Calculated properties

formula & space group & functional & result \\
\hline
LaOsH6 & P-1 & r2SCAN & cell volume V 154.6 Å³; number of formula units Z 2; volume per atom 9.660 Å³ \\
Pt₄FeMn₃ & P2/m & PBEsol & unit cell volume 112.2 Å³; number of formula units Z 1 \\
MoPtSe2Te2 & Cm & r2SCAN+rVV10 & volume of the unit cell (Z = 2) 283.6 Å³ \\
PbSiAs2 & I-42d & LDA & volume of the conventional unit cell 375.4 Å³; number of formula units Z 4; volume per atom 23.47 Å³ \\